{"compound": "B6Mg4O13", "space_group": "I-43m", "system": "holes", "method": "r2SCAN+SOC", "remark": "The holes are so heavy that they may hop rather than move in bands, which the calculation assumes", "S at carrier concentration 1e+18 cm⁻³ and T = 900 K [μV K⁻¹]": 893, "S at carrier concentration 1e+19 cm⁻³ and T = 900 K [μV K⁻¹]": 694, "S at carrier concentration 1e+20 cm⁻³ and T = 900 K [μV K⁻¹]": 496, "S at carrier concentration 1e+21 cm⁻³ and T = 900 K [μV K⁻¹]": 297}
{"compound": "ScSbO4", "space_group": "Cmmm", "system": "holes", "method": "HSE06+SOC", "S at carrier concentration 1e+18 cm⁻³ and T = 900 K [μV K⁻¹]": 713, "S at carrier concentration 1e+19 cm⁻³ and T = 900 K [μV K⁻¹]": 515, "S at carrier concentration 1e+20 cm⁻³ and T = 900 K [μV K⁻¹]": 319, "S at carrier concentration 1e+21 cm⁻³ and T = 900 K [μV K⁻¹]": 147}
{"compound": "MoS4Se4W3", "space_group": "P3m1", "system": "n-type conduction", "method": "r2SCAN+SOC", "remark": "The undoped crystal's own electrons and holes change the coefficient by 10 μV/K or more up to 10¹⁸ per cm³ at 900 K, and the second set's often at heavier doping and lower temperature too. Those values hang on the gap, and on giving electrons and holes the same relaxation time. r2SCAN usually makes a gap too narrow. HSE06 gives these bands a gap of 0.95 eV", "S at carrier concentration 1e+18 cm⁻³ and T = 900 K [μV K⁻¹]": -338, "S at carrier concentration 1e+19 cm⁻³ and T = 900 K [μV K⁻¹]": -426, "S at carrier concentration 1e+20 cm⁻³ and T = 900 K [μV K⁻¹]": -245, "S at carrier concentration 1e+21 cm⁻³ and T = 900 K [μV K⁻¹]": -108}
{"compound": "AlMo2O8Tl", "space_group": "P-3m1", "system": "n-type conduction", "method": "r2SCAN+SOC", "S at carrier concentration 1e+18 cm⁻³ and T = 900 K [μV K⁻¹]": -844, "S at carrier concentration 1e+19 cm⁻³ and T = 900 K [μV K⁻¹]": -646, "S at carrier concentration 1e+20 cm⁻³ and T = 900 K [μV K⁻¹]": -447, "S at carrier concentration 1e+21 cm⁻³ and T = 900 K [μV K⁻¹]": -247}
{"compound": "As", "space_group": "Cmce", "system": "holes", "method": "HSE06+SOC", "S at carrier concentration 1e+18 cm⁻³ and T = 900 K [μV K⁻¹]": -71, "S at carrier concentration 1e+19 cm⁻³ and T = 900 K [μV K⁻¹]": 137, "S at carrier concentration 1e+20 cm⁻³ and T = 900 K [μV K⁻¹]": 182}
{"compound": "GeS6Si2", "space_group": "C2/c", "system": "n-type conduction", "method": "HSE06+SOC", "S at carrier concentration 1e+18 cm⁻³ and T = 900 K [μV K⁻¹]": -670, "S at carrier concentration 1e+19 cm⁻³ and T = 900 K [μV K⁻¹]": -472, "S at carrier concentration 1e+20 cm⁻³ and T = 900 K [μV K⁻¹]": -283, "S at carrier concentration 1e+21 cm⁻³ and T = 900 K [μV K⁻¹]": -114}
{"compound": "SrB6", "space_group": "Pm-3m", "system": "holes", "method": "r2SCAN+SOC", "remark": "The undoped crystal's own electrons and holes change the coefficient by 10 μV/K or more up to 10¹⁹ per cm³ at 300 K, up to 10²⁰ at 600 K and up to 10²⁰ at 900 K, and the second set's often at heavier doping and lower temperature too. Those values hang on the gap, and on giving electrons and holes the same relaxation time. r2SCAN usually makes a gap too narrow. HSE06 gives these bands a gap of 0.41 eV", "S at carrier concentration 1e+18 cm⁻³ and T = 900 K [μV K⁻¹]": 7, "S at carrier concentration 1e+19 cm⁻³ and T = 900 K [μV K⁻¹]": 19, "S at carrier concentration 1e+20 cm⁻³ and T = 900 K [μV K⁻¹]": 110, "S at carrier concentration 1e+21 cm⁻³ and T = 900 K [μV K⁻¹]": 104}
{"compound": "AlPSi", "space_group": "R3m", "system": "holes", "method": "r2SCAN+SOC", "S at carrier concentration 1e+18 cm⁻³ and T = 900 K [μV K⁻¹]": 642, "S at carrier concentration 1e+19 cm⁻³ and T = 900 K [μV K⁻¹]": 448, "S at carrier concentration 1e+20 cm⁻³ and T = 900 K [μV K⁻¹]": 254, "S at carrier concentration 1e+21 cm⁻³ and T = 900 K [μV K⁻¹]": 92}
{"compound": "α-BaHfO8P2", "system": "n-type conduction", "method": "r2SCAN+SOC", "S at carrier concentration 1e+18 cm⁻³ and T = 900 K [μV K⁻¹]": -748, "S at carrier concentration 1e+19 cm⁻³ and T = 900 K [μV K⁻¹]": -550, "S at carrier concentration 1e+20 cm⁻³ and T = 900 K [μV K⁻¹]": -352, "S at carrier concentration 1e+21 cm⁻³ and T = 900 K [μV K⁻¹]": -156}
{"compound": "Ag(C4H4N2)(NO2)", "space_group": "C2/c", "system": "holes", "method": "r2SCAN+SOC", "S at carrier concentration 1e+18 cm⁻³ and T = 900 K [μV K⁻¹]": 779, "S at carrier concentration 1e+19 cm⁻³ and T = 900 K [μV K⁻¹]": 582, "S at carrier concentration 1e+20 cm⁻³ and T = 900 K [μV K⁻¹]": 384, "S at carrier concentration 1e+21 cm⁻³ and T = 900 K [μV K⁻¹]": 189}
{"compound": "AlGa2InO6", "space_group": "C2/c", "system": "n-type conduction", "method": "HSE06+SOC", "S at carrier concentration 1e+18 cm⁻³ and T = 900 K [μV K⁻¹]": -482, "S at carrier concentration 1e+19 cm⁻³ and T = 900 K [μV K⁻¹]": -287, "S at carrier concentration 1e+20 cm⁻³ and T = 900 K [μV K⁻¹]": -117}
{"compound": "Mg(H2PO4)2·2H2O", "space_group": "P2_1/c", "system": "n-type conduction", "method": "r2SCAN+SOC", "S at carrier concentration 1e+18 cm⁻³ and T = 900 K [μV K⁻¹]": -548, "S at carrier concentration 1e+19 cm⁻³ and T = 900 K [μV K⁻¹]": -351, "S at carrier concentration 1e+20 cm⁻³ and T = 900 K [μV K⁻¹]": -167}
{"compound": "rock-salt GaN", "space_group": "Fm-3m", "system": "holes", "method": "HSE06+SOC", "S at carrier concentration 1e+18 cm⁻³ and T = 900 K [μV K⁻¹]": 858, "S at carrier concentration 1e+19 cm⁻³ and T = 900 K [μV K⁻¹]": 660, "S at carrier concentration 1e+20 cm⁻³ and T = 900 K [μV K⁻¹]": 462, "S at carrier concentration 1e+21 cm⁻³ and T = 900 K [μV K⁻¹]": 266}
{"compound": "Cd5S4Te", "space_group": "R3m", "system": "n-type conduction", "method": "HSE06+SOC", "S at carrier concentration 1e+18 cm⁻³ and T = 900 K [μV K⁻¹]": -146, "S at carrier concentration 1e+19 cm⁻³ and T = 900 K [μV K⁻¹]": -195, "S at carrier concentration 1e+20 cm⁻³ and T = 900 K [μV K⁻¹]": -75}
{"compound": "Ca5ZnO6", "space_group": "C2/m", "system": "holes", "method": "r2SCAN+SOC", "S at carrier concentration 1e+18 cm⁻³ and T = 900 K [μV K⁻¹]": 911, "S at carrier concentration 1e+19 cm⁻³ and T = 900 K [μV K⁻¹]": 713, "S at carrier concentration 1e+20 cm⁻³ and T = 900 K [μV K⁻¹]": 514, "S at carrier concentration 1e+21 cm⁻³ and T = 900 K [μV K⁻¹]": 316}
{"compound": "Cu3KSe2", "space_group": "C2/m", "system": "n-type conduction", "method": "HSE06+SOC", "S at carrier concentration 1e+18 cm⁻³ and T = 900 K [μV K⁻¹]": -449, "S at carrier concentration 1e+19 cm⁻³ and T = 900 K [μV K⁻¹]": -264, "S at carrier concentration 1e+20 cm⁻³ and T = 900 K [μV K⁻¹]": -110}
{"compound": "InO4V", "space_group": "Cmcm", "system": "holes", "method": "HSE06+SOC", "S at carrier concentration 1e+18 cm⁻³ and T = 900 K [μV K⁻¹]": 829, "S at carrier concentration 1e+19 cm⁻³ and T = 900 K [μV K⁻¹]": 631, "S at carrier concentration 1e+20 cm⁻³ and T = 900 K [μV K⁻¹]": 434, "S at carrier concentration 1e+21 cm⁻³ and T = 900 K [μV K⁻¹]": 248}
{"compound": "monoclinic Li2SnO3", "space_group": "C2/c", "system": "electrons", "method": "r2SCAN+SOC", "S at carrier concentration 1e+18 cm⁻³ and T = 900 K [μV K⁻¹]": -536, "S at carrier concentration 1e+19 cm⁻³ and T = 900 K [μV K⁻¹]": -340, "S at carrier concentration 1e+20 cm⁻³ and T = 900 K [μV K⁻¹]": -158}
{"compound": "Ba2PtHfO6", "space_group": "Fm-3m", "system": "holes", "method": "r2SCAN+SOC", "S at carrier concentration 1e+18 cm⁻³ and T = 900 K [μV K⁻¹]": 816, "S at carrier concentration 1e+19 cm⁻³ and T = 900 K [μV K⁻¹]": 618, "S at carrier concentration 1e+20 cm⁻³ and T = 900 K [μV K⁻¹]": 419, "S at carrier concentration 1e+21 cm⁻³ and T = 900 K [μV K⁻¹]": 222}
{"compound": "monazite-type CaO4Se", "system": "n-type conduction", "method": "r2SCAN+SOC", "S at carrier concentration 1e+18 cm⁻³ and T = 900 K [μV K⁻¹]": -564, "S at carrier concentration 1e+19 cm⁻³ and T = 900 K [μV K⁻¹]": -367, "S at carrier concentration 1e+20 cm⁻³ and T = 900 K [μV K⁻¹]": -181}
{"compound": "CsF7Sb2", "space_group": "C2/c", "system": "n-type conduction", "method": "r2SCAN+SOC", "S at carrier concentration 1e+18 cm⁻³ and T = 900 K [μV K⁻¹]": -688, "S at carrier concentration 1e+19 cm⁻³ and T = 900 K [μV K⁻¹]": -490, "S at carrier concentration 1e+20 cm⁻³ and T = 900 K [μV K⁻¹]": -292, "S at carrier concentration 1e+21 cm⁻³ and T = 900 K [μV K⁻¹]": -103}
{"compound": "HgCdOSe", "space_group": "Pca21", "system": "holes", "method": "r2SCAN+SOC", "remark": "The undoped crystal's own electrons and holes change the coefficient by 10 μV/K or more up to 10²⁰ per cm³ at 300 K, up to 10²¹ at 600 K and up to 10²¹ at 900 K, and the second set's often at heavier doping and lower temperature too. Those values, of which some even have their sign reversed, hang on the overlap, and on giving electrons and holes the same relaxation time. r2SCAN can close a real gap. HSE06 gives these bands a gap of 0.16 eV", "S at carrier concentration 1e+18 cm⁻³ and T = 900 K [μV K⁻¹]": -58, "S at carrier concentration 1e+19 cm⁻³ and T = 900 K [μV K⁻¹]": -54, "S at carrier concentration 1e+20 cm⁻³ and T = 900 K [μV K⁻¹]": 2, "S at carrier concentration 1e+21 cm⁻³ and T = 900 K [μV K⁻¹]": 146}
{"compound": "beta-CK2O3", "system": "holes", "method": "r2SCAN+SOC", "remark": "The holes are so heavy that they may hop rather than move in bands, which the calculation assumes", "S at carrier concentration 1e+18 cm⁻³ and T = 900 K [μV K⁻¹]": 836, "S at carrier concentration 1e+19 cm⁻³ and T = 900 K [μV K⁻¹]": 638, "S at carrier concentration 1e+20 cm⁻³ and T = 900 K [μV K⁻¹]": 439, "S at carrier concentration 1e+21 cm⁻³ and T = 900 K [μV K⁻¹]": 238}
{"compound": "BaSi7N10", "space_group": "Pc", "system": "holes", "method": "r2SCAN+SOC", "S at carrier concentration 1e+18 cm⁻³ and T = 900 K [μV K⁻¹]": 768, "S at carrier concentration 1e+19 cm⁻³ and T = 900 K [μV K⁻¹]": 569, "S at carrier concentration 1e+20 cm⁻³ and T = 900 K [μV K⁻¹]": 371, "S at carrier concentration 1e+21 cm⁻³ and T = 900 K [μV K⁻¹]": 174}
{"compound": "kalsilite (AlKO4Si)", "space_group": "P6_3", "system": "n-type conduction", "method": "HSE06+SOC", "S at carrier concentration 1e+18 cm⁻³ and T = 900 K [μV K⁻¹]": -546, "S at carrier concentration 1e+19 cm⁻³ and T = 900 K [μV K⁻¹]": -349, "S at carrier concentration 1e+20 cm⁻³ and T = 900 K [μV K⁻¹]": -165}
{"compound": "orthorhombic BaSi2", "space_group": "Pnma", "system": "electrons", "method": "HSE06+SOC", "S at carrier concentration 1e+18 cm⁻³ and T = 900 K [μV K⁻¹]": -722, "S at carrier concentration 1e+19 cm⁻³ and T = 900 K [μV K⁻¹]": -535, "S at carrier concentration 1e+20 cm⁻³ and T = 900 K [μV K⁻¹]": -340, "S at carrier concentration 1e+21 cm⁻³ and T = 900 K [μV K⁻¹]": -158}
{"compound": "BaZn(SeO4)2", "space_group": "R-3", "system": "electrons", "method": "r2SCAN+SOC", "S at carrier concentration 1e+18 cm⁻³ and T = 900 K [μV K⁻¹]": -551, "S at carrier concentration 1e+19 cm⁻³ and T = 900 K [μV K⁻¹]": -354, "S at carrier concentration 1e+20 cm⁻³ and T = 900 K [μV K⁻¹]": -170}
{"compound": "Al2SiS", "space_group": "I-42d", "system": "holes", "method": "HSE06+SOC", "S at carrier concentration 1e+18 cm⁻³ and T = 900 K [μV K⁻¹]": 811, "S at carrier concentration 1e+19 cm⁻³ and T = 900 K [μV K⁻¹]": 613, "S at carrier concentration 1e+20 cm⁻³ and T = 900 K [μV K⁻¹]": 416, "S at carrier concentration 1e+21 cm⁻³ and T = 900 K [μV K⁻¹]": 227}
{"compound": "BHO4Zn2", "space_group": "P2_1", "system": "holes", "method": "HSE06+SOC", "S at carrier concentration 1e+18 cm⁻³ and T = 900 K [μV K⁻¹]": 818, "S at carrier concentration 1e+19 cm⁻³ and T = 900 K [μV K⁻¹]": 620, "S at carrier concentration 1e+20 cm⁻³ and T = 900 K [μV K⁻¹]": 421, "S at carrier concentration 1e+21 cm⁻³ and T = 900 K [μV K⁻¹]": 222}
{"compound": "Al2Cu2SeTe3", "space_group": "C2", "system": "n-type conduction", "method": "HSE06+SOC", "S at carrier concentration 1e+18 cm⁻³ and T = 900 K [μV K⁻¹]": -511, "S at carrier concentration 1e+19 cm⁻³ and T = 900 K [μV K⁻¹]": -325, "S at carrier concentration 1e+20 cm⁻³ and T = 900 K [μV K⁻¹]": -199, "S at carrier concentration 1e+21 cm⁻³ and T = 900 K [μV K⁻¹]": -110}
{"compound": "CuLaOS", "space_group": "P4/nmm", "system": "n-type conduction", "method": "r2SCAN+SOC", "S at carrier concentration 1e+18 cm⁻³ and T = 900 K [μV K⁻¹]": -608, "S at carrier concentration 1e+19 cm⁻³ and T = 900 K [μV K⁻¹]": -410, "S at carrier concentration 1e+20 cm⁻³ and T = 900 K [μV K⁻¹]": -217, "S at carrier concentration 1e+21 cm⁻³ and T = 900 K [μV K⁻¹]": -88}
{"compound": "In2SSe", "space_group": "R3m", "system": "n-type conduction", "method": "HSE06+SOC", "S at carrier concentration 1e+18 cm⁻³ and T = 900 K [μV K⁻¹]": -107, "S at carrier concentration 1e+19 cm⁻³ and T = 900 K [μV K⁻¹]": -318, "S at carrier concentration 1e+20 cm⁻³ and T = 900 K [μV K⁻¹]": -268, "S at carrier concentration 1e+21 cm⁻³ and T = 900 K [μV K⁻¹]": -121}